Computed values

compound & symmetry & method & remark & result \\
\hline
orthorhombic Ti$_{3}$Co & Immm, No. 71 & MEAM (force field) & doubtful: it relaxed to a cell whose proportions differ from the given one's by over 8% & conventional cell volume (Z = 2) 119.8 Å³ \\
hexagonal SrCuAs & P-6m2, No. 187 & MS-B86bl & - & conventional cell volume (3 atoms) 68.80 Å³ \\
trigonal VTcAl & P-3m1, No. 164 & r²SCAN & - & conventional cell volume 83.58 Å³; number of atoms in the cell 6 \\
cubic Ir$_{4}$C & Pm-3m, No. 221 & GGA-PBE & - & conventional cell volume (5 atoms) 67.63 Å³ \\
orthorhombic Hf$_{2}$Nb$_{2}$CN$_{2}$ & Imm2, No. 44 & PET-OMAD-S (machine-learned potential) & - & conventional cell volume 175.8 Å³; number of atoms in the cell 14; volume per atom 12.56 Å³ \\
monoclinic Sr$_{4}$Sn$_{2}$Bi$_{5}$ & P2/m, No. 10 & MACE-MPA-0 (machine-learned potential) & - & conventional cell volume (Z = 1) 394.3 Å³ \\
orthorhombic Ba$_{2}$Sr$_{2}$Au$_{3}$ & Cmcm, No. 63 & r²SCAN & - & conventional cell volume (28 atoms) 994.8 Å³ \\
hexagonal Sc$_{6}$MnAs$_{2}$ & P-62m, No. 189 & r2SCAN+rVV10 & - & conventional cell volume 176.3 Å³; number of formula units Z 1; volume per atom 19.59 Å³ \\
spinel cadmium indate & Fd-3m, No. 227 & SCAN+rVV10 & - & conventional cell volume 775.6 Å³; number of formula units Z 8; volume per atom 13.85 Å³ \\
rhombohedral Y$_{3}$MnFe$_{8}$ & R3m, No. 160 & r²SCAN & - & conventional cell volume (hexagonal axes, 36 atoms) 567.7 Å³ \\
YScAl2N4 & R-3m & LDA & - & conventional cell volume (hexagonal axes) 245.5 Å³; number of atoms in the cell 24 \\
spinel magnesium orthogermanate & - & GGA-PBEsol & - & conventional cell volume 563.7 Å³; number of formula units Z 8; volume per atom 10.07 Å³ \\
monoclinic MgZnHfO$_{4}$ & Cm, No. 8 & r²SCAN & - & conventional cell volume 180.1 Å³; number of atoms in the cell 14 \\
Au2InSnBi2 & R3m & SevenNet-0 (machine-learned potential) & - & conventional cell volume (hexagonal axes) 503.5 Å³; number of atoms in the cell 18 \\
tetragonal TmAgTe2 & - & r2SCAN0 & - & conventional cell volume (8 atoms) 231.2 Å³ \\
trigonal HfPt$_{3}$S$_{6}$Se$_{2}$ & P3m1, No. 156 & HSE06+D3(BJ) & - & conventional cell volume (12 atoms) 225.4 Å³ \\
cubic Er$_{2}$Ti$_{2}$O$_{7}$ (erbium titanate) & Fd-3m, No. 227 & r²SCAN & - & conventional cell volume 1008 Å³; number of atoms in the cell 88; volume per atom 11.46 Å³ \\
tetragonal LiBS$_{2}$ (lithium metathioborate) & I-42d, No. 122 & GGA-PBE & - & conventional cell volume 238.4 Å³; number of formula units Z 4; volume per atom 14.90 Å³ \\
3C-SiC & F-43m & non-SCC DFTB (tight binding) & - & conventional cell volume (Z = 4) 84.26 Å³ \\
triclinic W$_{2}$Al$_{2}$S$_{5}$O$_{3}$ & P1, No. 1 & GGA-PBEsol & - & conventional cell volume 185.8 Å³; number of formula units Z 1 \\
chalcopyrite silver indium sulfide & I-42d, No. 122 & GGA-PBEsol & - & conventional cell volume (16 atoms) 381.6 Å³ \\
rhombohedral YInSe$_{3}$ & R3m, No. 160 & r2SCAN+D3(BJ) & - & conventional cell volume (hexagonal axes, 15 atoms) 429.3 Å³ \\
monoclinic SrB$_{2}$O$_{3}$(OH)$_{2}$ & P2$_{1}$, No. 4 & r2SCAN+rVV10 & - & conventional cell volume (20 atoms) 174.6 Å³ \\
orthorhombic CsTlCu$_{2}$Cl$_{4}$ & I222, No. 23 & GGA-PBEsol & - & conventional cell volume 472.6 Å³; number of atoms in the cell 16; volume per atom 29.54 Å³ \\